DFT-r2SCAN predicts that GdNaCs<sub>2</sub>I<sub>6</sub> (space group Fm-3m) has a conventional cell volume (Z = 4) of 1866 Å³ and a volume per atom of 46.65 Å³.
DFT-HSE06 gives TiAuIn2 (space group P4/mmm) a conventional cell volume of 76.44 Å³ and a number of formula units Z of 1.
DFT-r2SCAN gives AlBe<sub>4</sub>Co (space group F-43m) a conventional cell volume of 209.3 Å³ and a number of atoms in the cell of 24.
DFT-r2SCAN gives WFe<sub>4</sub>Ba<sub>3</sub>KRbO<sub>13</sub> (space group P6<sub>3</sub>mc) a conventional cell volume of 698.7 Å³, a number of formula units Z of 2 and a volume per atom of 15.19 Å³.